crystal & symmetry & functional & result \\
\hline
YAu6Al & No. 12 & r²SCAN & calculated VBM–CBM gap 0.00 eV \\
Mo3B2 & No. 127 & r²SCAN & plasma frequency 5.8 eV; square root of the mean-square Fermi velocity 0.57 ×10⁶ m/s; spin-summed Fermi-level DOS 0.46 per eV per atom; electron-phonon coupling parameter λ_ep 0.67; transport electron-phonon coupling constant 0.67; energy below which phonons contribute 50% of the transport coupling constant λ_tr 24 meV \\